DFT results

r2SCAN + SOC gives free carriers (electrons) in Ba₂Mg₂As₂O [C2/m] a Seebeck coefficient at 300 K and a carrier concentration of 1e+18 cm⁻³ of -386 μV/K, a Seebeck coefficient at 300 K and a carrier concentration of 1e+19 cm⁻³ of -197 μV/K and a Seebeck coefficient at 300 K and a carrier concentration of 1e+20 cm⁻³ of -61 μV/K. HSE06 + SOC predicts that electrons in HfAuGa [P-6m2] has a Seebeck coefficient at 300 K and a carrier concentration of 1e+18 cm⁻³ of -14 μV/K, a Seebeck coefficient at 300 K and a carrier concentration of 1e+19 cm⁻³ of -14 μV/K, a Seebeck coefficient at 300 K and a carrier concentration of 1e+20 cm⁻³ of -15 μV/K and a Seebeck coefficient at 300 K and a carrier concentration of 1e+21 cm⁻³ of -13 μV/K. HSE06 + SOC gives free carriers (electrons) in CaMg₂Bi₂ [P-3m1] a Seebeck coefficient at 300 K and a carrier concentration of 1e+18 cm⁻³ of -478 μV/K, a Seebeck coefficient at 300 K and a carrier concentration of 1e+19 cm⁻³ of -288 μV/K, a Seebeck coefficient at 300 K and a carrier concentration of 1e+20 cm⁻³ of -128 μV/K and a Seebeck coefficient at 300 K and a carrier concentration of 1e+21 cm⁻³ of -36 μV/K. r2SCAN + SOC gives p-type transport in K₂AgBi [Cmcm] (remark: The undoped crystal's own electrons and holes change the coefficient by 10 μV/K or more up to 10¹⁸ per cm³ at 900 K, and the second set's often at heavier doping and lower temperature too. Those values hang on the gap, and on giving electrons and holes the same relaxation time. r2SCAN usually makes a gap too narrow. HSE06 gives these bands a gap of 1.12 eV) a Seebeck coefficient at 300 K and a carrier concentration of 1e+18 cm⁻³ of 642 μV/K, a Seebeck coefficient at 300 K and a carrier concentration of 1e+19 cm⁻³ of 443 μV/K, a Seebeck coefficient at 300 K and a carrier concentration of 1e+20 cm⁻³ of 247 μV/K and a Seebeck coefficient at 300 K and a carrier concentration of 1e+21 cm⁻³ of 79 μV/K. r2SCAN + SOC predicts that p-type transport in HgIn₄As₄Se [R3m] (remark: The undoped crystal's own electrons and holes change the coefficient by 10 μV/K or more up to 10¹⁹ per cm³ at 300 K, up to 10¹⁹ at 600 K and up to 10²⁰ at 900 K, and the second set's often at heavier doping and lower temperature too. Those values, of which some even have their sign reversed, hang on the gap, and on giving electrons and holes the same relaxation time. r2SCAN can close a real gap) has a Seebeck coefficient at 300 K and a carrier concentration of 1e+19 cm⁻³ of 183 μV/K, a Seebeck coefficient at 300 K and a carrier concentration of 1e+20 cm⁻³ of 84 μV/K and a Seebeck coefficient at 300 K and a carrier concentration of 1e+21 cm⁻³ of 44 μV/K. r2SCAN + SOC predicts that holes in CuS2F [C2221] (remark: The undoped crystal's own electrons and holes change the coefficient by 10 μV/K or more up to 10²¹ per cm³ at 300 K, up to 10²¹ at 600 K and up to 10²¹ at 900 K, and the second set's often at heavier doping and lower temperature too. Those values, of which some even have their sign reversed, hang on the overlap, and on giving electrons and holes the same relaxation time. r2SCAN can close a real gap. HSE06 gives these bands no gap) has a Seebeck coefficient at 300 K and a carrier concentration of 1e+18 cm⁻³ of -4 μV/K, a Seebeck coefficient at 300 K and a carrier concentration of 1e+19 cm⁻³ of -4 μV/K, a Seebeck coefficient at 300 K and a carrier concentration of 1e+20 cm⁻³ of -4 μV/K and a Seebeck coefficient at 300 K and a carrier concentration of 1e+21 cm⁻³ of -2 μV/K. HSE06 + SOC gives p-type transport in IrPTe [P2₁3] a Seebeck coefficient at 300 K and a carrier concentration of 1e+18 cm⁻³ of 512 μV/K, a Seebeck coefficient at 300 K and a carrier concentration of 1e+19 cm⁻³ of 316 μV/K, a Seebeck coefficient at 300 K and a carrier concentration of 1e+20 cm⁻³ of 141 μV/K and a Seebeck coefficient at 300 K and a carrier concentration of 1e+21 cm⁻³ of 48 μV/K. HSE06 + SOC predicts that free carriers (electrons) in BaCa₆V₄O₁₇ [R-3m] (remark: The electrons are so heavy that they may hop rather than move in bands, which the calculation assumes) has a Seebeck coefficient at 300 K and a carrier concentration of 1e+18 cm⁻³ of -817 μV/K, a Seebeck coefficient at 300 K and a carrier concentration of 1e+19 cm⁻³ of -618 μV/K, a Seebeck coefficient at 300 K and a carrier concentration of 1e+20 cm⁻³ of -419 μV/K and a Seebeck coefficient at 300 K and a carrier concentration of 1e+21 cm⁻³ of -217 μV/K. HSE06 + SOC gives p-type transport in Sc₂S₃ [C2/m] a Seebeck coefficient at 300 K and a carrier concentration of 1e+18 cm⁻³ of 488 μV/K, a Seebeck coefficient at 300 K and a carrier concentration of 1e+19 cm⁻³ of 296 μV/K, a Seebeck coefficient at 300 K and a carrier concentration of 1e+20 cm⁻³ of 134 μV/K and a Seebeck coefficient at 300 K and a carrier concentration of 1e+21 cm⁻³ of 48 μV/K. HSE06 + SOC gives free carriers (electrons) in ordered Bi₂Se₂.₅S₀.₅ [C2/m] a Seebeck coefficient at 300 K and a carrier concentration of 1e+18 cm⁻³ of -94 μV/K, a Seebeck coefficient at 300 K and a carrier concentration of 1e+19 cm⁻³ of -129 μV/K and a Seebeck coefficient at 300 K and a carrier concentration of 1e+20 cm⁻³ of -72 μV/K. HSE06 + SOC predicts that p-type transport in Al₄GeS₇ [Pmn2₁] has a Seebeck coefficient at 300 K and a carrier concentration of 1e+18 cm⁻³ of 737 μV/K, a Seebeck coefficient at 300 K and a carrier concentration of 1e+19 cm⁻³ of 538 μV/K, a Seebeck coefficient at 300 K and a carrier concentration of 1e+20 cm⁻³ of 340 μV/K and a Seebeck coefficient at 300 K and a carrier concentration of 1e+21 cm⁻³ of 140 μV/K. r2SCAN + SOC gives electrons in Cu2ZnGeSe2S2 [Fmm2] (remark: The undoped crystal's own electrons and holes change the coefficient by 10 μV/K or more up to 10¹⁸ per cm³ at 600 K and up to 10¹⁹ at 900 K, and the second set's often at heavier doping and lower temperature too. Those values hang on the gap, and on giving electrons and holes the same relaxation time. r2SCAN usually makes a gap too narrow. HSE06 gives these bands a gap of 1.13 eV) a Seebeck coefficient at 300 K and a carrier concentration of 1e+18 cm⁻³ of -236 μV/K, a Seebeck coefficient at 300 K and a carrier concentration of 1e+19 cm⁻³ of -115 μV/K and a Seebeck coefficient at 300 K and a carrier concentration of 1e+20 cm⁻³ of -61 μV/K. r2SCAN + SOC gives p-type transport in alpha-Zn₃(BO₃)(PO₄) a Seebeck coefficient at 300 K and a carrier concentration of 1e+18 cm⁻³ of 687 μV/K, a Seebeck coefficient at 300 K and a carrier concentration of 1e+19 cm⁻³ of 489 μV/K, a Seebeck coefficient at 300 K and a carrier concentration of 1e+20 cm⁻³ of 294 μV/K and a Seebeck coefficient at 300 K and a carrier concentration of 1e+21 cm⁻³ of 112 μV/K. r2SCAN + SOC gives p-type transport in molybdenite (MoS₂) [P6₃/mmc] (remark: The undoped crystal's own electrons and holes change the coefficient by 10 μV/K or more up to 10¹⁸ per cm³ at 900 K, and the second set's often at heavier doping and lower temperature too. Those values hang on the gap, and on giving electrons and holes the same relaxation time. r2SCAN usually makes a gap too narrow. HSE06 gives these bands a gap of 1.46 eV) a Seebeck coefficient at 300 K and a carrier concentration of 1e+18 cm⁻³ of 451 μV/K, a Seebeck coefficient at 300 K and a carrier concentration of 1e+19 cm⁻³ of 256 μV/K, a Seebeck coefficient at 300 K and a carrier concentration of 1e+20 cm⁻³ of 98 μV/K and a Seebeck coefficient at 300 K and a carrier concentration of 1e+21 cm⁻³ of 21 μV/K. r2SCAN + SOC gives electrons in IrN2 [P21/c] (remark: The undoped crystal's own electrons and holes change the coefficient by 10 μV/K or more up to 10¹⁹ per cm³ at 600 K and up to 10²⁰ at 900 K, and the second set's often at heavier doping and lower temperature too. Those values, of which some even have their sign reversed, hang on the gap, and on giving electrons and holes the same relaxation time. r2SCAN usually makes a gap too narrow. HSE06 gives these bands a gap of 1.10 eV) a Seebeck coefficient at 300 K and a carrier concentration of 1e+18 cm⁻³ of -668 μV/K, a Seebeck coefficient at 300 K and a carrier concentration of 1e+19 cm⁻³ of -470 μV/K, a Seebeck coefficient at 300 K and a carrier concentration of 1e+20 cm⁻³ of -274 μV/K and a Seebeck coefficient at 300 K and a carrier concentration of 1e+21 cm⁻³ of -101 μV/K. HSE06 + SOC predicts that holes in YWN3 [R3c] has a Seebeck coefficient at 300 K and a carrier concentration of 1e+18 cm⁻³ of 676 μV/K, a Seebeck coefficient at 300 K and a carrier concentration of 1e+19 cm⁻³ of 479 μV/K, a Seebeck coefficient at 300 K and a carrier concentration of 1e+20 cm⁻³ of 287 μV/K and a Seebeck coefficient at 300 K and a carrier concentration of 1e+21 cm⁻³ of 129 μV/K. r2SCAN + SOC predicts that holes in Ca2Si5N8 [Cc] has a Seebeck coefficient at 300 K and a carrier concentration of 1e+18 cm⁻³ of 695 μV/K, a Seebeck coefficient at 300 K and a carrier concentration of 1e+19 cm⁻³ of 497 μV/K, a Seebeck coefficient at 300 K and a carrier concentration of 1e+20 cm⁻³ of 299 μV/K and a Seebeck coefficient at 300 K and a carrier concentration of 1e+21 cm⁻³ of 110 μV/K. r2SCAN + SOC predicts that free carriers (electrons) in SbAsTe₃ [C2/m] (remark: The undoped crystal's own electrons and holes change the coefficient by 10 μV/K or more up to 10¹⁸ per cm³ at 300 K, up to 10¹⁹ at 600 K and up to 10²⁰ at 900 K, and the second set's often at heavier doping and lower temperature too. Those values hang on the gap, and on giving electrons and holes the same relaxation time. r2SCAN usually makes a gap too narrow. HSE06 gives these bands a gap of 0.35 eV) has a Seebeck coefficient at 300 K and a carrier concentration of 1e+18 cm⁻³ of -328 μV/K, a Seebeck coefficient at 300 K and a carrier concentration of 1e+19 cm⁻³ of -249 μV/K, a Seebeck coefficient at 300 K and a carrier concentration of 1e+20 cm⁻³ of -91 μV/K and a Seebeck coefficient at 300 K and a carrier concentration of 1e+21 cm⁻³ of -26 μV/K. HSE06 + SOC predicts that p-type transport in Sr₂WO₅ [C2/c] has a Seebeck coefficient at 300 K and a carrier concentration of 1e+18 cm⁻³ of 612 μV/K, a Seebeck coefficient at 300 K and a carrier concentration of 1e+19 cm⁻³ of 414 μV/K, a Seebeck coefficient at 300 K and a carrier concentration of 1e+20 cm⁻³ of 221 μV/K and a Seebeck coefficient at 300 K and a carrier concentration of 1e+21 cm⁻³ of 69 μV/K. r2SCAN + SOC predicts that electrons in SbB3O6 [C2] has a Seebeck coefficient at 300 K and a carrier concentration of 1e+18 cm⁻³ of -488 μV/K, a Seebeck coefficient at 300 K and a carrier concentration of 1e+19 cm⁻³ of -293 μV/K, a Seebeck coefficient at 300 K and a carrier concentration of 1e+20 cm⁻³ of -120 μV/K and a Seebeck coefficient at 300 K and a carrier concentration of 1e+21 cm⁻³ of -31 μV/K. r2SCAN + SOC gives electrons in Zn5SeS4 [I-4m2] a Seebeck coefficient at 300 K and a carrier concentration of 1e+18 cm⁻³ of -278 μV/K, a Seebeck coefficient at 300 K and a carrier concentration of 1e+19 cm⁻³ of -110 μV/K and a Seebeck coefficient at 300 K and a carrier concentration of 1e+20 cm⁻³ of -29 μV/K. r2SCAN + SOC gives p-type transport in ordered Sr₀.₂₅Ca₀.₇₅HfO₃ [Pm] a Seebeck coefficient at 300 K and a carrier concentration of 1e+18 cm⁻³ of 649 μV/K, a Seebeck coefficient at 300 K and a carrier concentration of 1e+19 cm⁻³ of 452 μV/K, a Seebeck coefficient at 300 K and a carrier concentration of 1e+20 cm⁻³ of 268 μV/K and a Seebeck coefficient at 300 K and a carrier concentration of 1e+21 cm⁻³ of 124 μV/K. HSE06 + SOC gives free carriers (electrons) in Ca₂ZnSi₂O₇ [P-42₁m] a Seebeck coefficient at 300 K and a carrier concentration of 1e+18 cm⁻³ of -397 μV/K, a Seebeck coefficient at 300 K and a carrier concentration of 1e+19 cm⁻³ of -206 μV/K and a Seebeck coefficient at 300 K and a carrier concentration of 1e+20 cm⁻³ of -65 μV/K. r2SCAN + SOC predicts that free carriers (electrons) in C₁₄H₈Ag₂N₈ [P-1] has a Seebeck coefficient at 300 K and a carrier concentration of 1e+18 cm⁻³ of -560 μV/K, a Seebeck coefficient at 300 K and a carrier concentration of 1e+19 cm⁻³ of -363 μV/K, a Seebeck coefficient at 300 K and a carrier concentration of 1e+20 cm⁻³ of -178 μV/K and a Seebeck coefficient at 300 K and a carrier concentration of 1e+21 cm⁻³ of -51 μV/K. r2SCAN + SOC predicts that p-type transport in BaGe₂P₂ [P4₂mc] (remark: The undoped crystal's own electrons and holes change the coefficient by 10 μV/K or more up to 10¹⁸ per cm³ at 900 K, and the second set's often at heavier doping and lower temperature too. Those values hang on the gap, and on giving electrons and holes the same relaxation time. r2SCAN usually makes a gap too narrow. HSE06 gives these bands a gap of 1.25 eV) has a Seebeck coefficient at 300 K and a carrier concentration of 1e+18 cm⁻³ of 361 μV/K, a Seebeck coefficient at 300 K and a carrier concentration of 1e+19 cm⁻³ of 176 μV/K, a Seebeck coefficient at 300 K and a carrier concentration of 1e+20 cm⁻³ of 55 μV/K and a Seebeck coefficient at 300 K and a carrier concentration of 1e+21 cm⁻³ of 40 μV/K. r2SCAN + SOC predicts that p-type transport in CsLuW₂O₈ [P2/c] (remark: The holes are so heavy that they may hop rather than move in bands, which the calculation assumes) has a Seebeck coefficient at 300 K and a carrier concentration of 1e+18 cm⁻³ of 756 μV/K, a Seebeck coefficient at 300 K and a carrier concentration of 1e+19 cm⁻³ of 557 μV/K, a Seebeck coefficient at 300 K and a carrier concentration of 1e+20 cm⁻³ of 360 μV/K and a Seebeck coefficient at 300 K and a carrier concentration of 1e+21 cm⁻³ of 172 μV/K. r2SCAN + SOC gives free carriers (electrons) in Hf₂ZrNi₄Bi₂Sb₂ [I-42m] (remark: The undoped crystal's own electrons and holes change the coefficient by 10 μV/K or more up to 10¹⁸ per cm³ at 600 K and up to 10¹⁹ at 900 K, and the second set's often at heavier doping and lower temperature too. Those values hang on the gap, and on giving electrons and holes the same relaxation time. HSE06 gives these bands a gap of 0.61 eV) a Seebeck coefficient at 300 K and a carrier concentration of 1e+18 cm⁻³ of -542 μV/K, a Seebeck coefficient at 300 K and a carrier concentration of 1e+19 cm⁻³ of -348 μV/K, a Seebeck coefficient at 300 K and a carrier concentration of 1e+20 cm⁻³ of -177 μV/K and a Seebeck coefficient at 300 K and a carrier concentration of 1e+21 cm⁻³ of -61 μV/K. r2SCAN + SOC gives p-type transport in SrIrIn₄ [Pmma] (remark: The undoped crystal's own electrons and holes change the coefficient by 10 μV/K or more up to 10²¹ per cm³ at 300 K, up to 10²¹ at 600 K and up to 10²¹ at 900 K, and the second set's often at heavier doping and lower temperature too. Those values hang on the overlap, and on giving electrons and holes the same relaxation time. HSE06 gives these bands no gap) a Seebeck coefficient at 300 K and a carrier concentration of 1e+18 cm⁻³ of 1 μV/K, a Seebeck coefficient at 300 K and a carrier concentration of 1e+19 cm⁻³ of 1 μV/K, a Seebeck coefficient at 300 K and a carrier concentration of 1e+20 cm⁻³ of 1 μV/K and a Seebeck coefficient at 300 K and a carrier concentration of 1e+21 cm⁻³ of 1 μV/K. r2SCAN + SOC gives free carriers (electrons) in Li₂Sb [P-62c] (remark: The undoped crystal's own electrons and holes change the coefficient by 10 μV/K or more up to 10²¹ per cm³ at 300 K, up to 10²⁰ at 600 K and up to 10²⁰ at 900 K, and the second set's often at heavier doping and lower temperature too. Those values, of which some even have their sign reversed, hang on the overlap, and on giving electrons and holes the same relaxation time. r2SCAN can close a real gap. HSE06 gives these bands no gap) a Seebeck coefficient at 300 K and a carrier concentration of 1e+18 cm⁻³ of 9 μV/K, a Seebeck coefficient at 300 K and a carrier concentration of 1e+19 cm⁻³ of 9 μV/K, a Seebeck coefficient at 300 K and a carrier concentration of 1e+20 cm⁻³ of 6 μV/K and a Seebeck coefficient at 300 K and a carrier concentration of 1e+21 cm⁻³ of -15 μV/K. r2SCAN + SOC predicts that p-type transport in ScCl₃ [R-3] has a Seebeck coefficient at 300 K and a carrier concentration of 1e+18 cm⁻³ of 628 μV/K, a Seebeck coefficient at 300 K and a carrier concentration of 1e+19 cm⁻³ of 430 μV/K, a Seebeck coefficient at 300 K and a carrier concentration of 1e+20 cm⁻³ of 235 μV/K and a Seebeck coefficient at 300 K and a carrier concentration of 1e+21 cm⁻³ of 75 μV/K. HSE06 + SOC gives electrons in ZnSc2Se4 [Fd-3m] a Seebeck coefficient at 300 K and a carrier concentration of 1e+18 cm⁻³ of -313 μV/K, a Seebeck coefficient at 300 K and a carrier concentration of 1e+19 cm⁻³ of -137 μV/K and a Seebeck coefficient at 300 K and a carrier concentration of 1e+20 cm⁻³ of -39 μV/K. r2SCAN + SOC predicts that p-type transport in ordered BaZr₀.₂₅Ti₀.₇₅O₃ [I4mm] has a Seebeck coefficient at 300 K and a carrier concentration of 1e+18 cm⁻³ of 642 μV/K, a Seebeck coefficient at 300 K and a carrier concentration of 1e+19 cm⁻³ of 444 μV/K, a Seebeck coefficient at 300 K and a carrier concentration of 1e+20 cm⁻³ of 252 μV/K and a Seebeck coefficient at 300 K and a carrier concentration of 1e+21 cm⁻³ of 84 μV/K.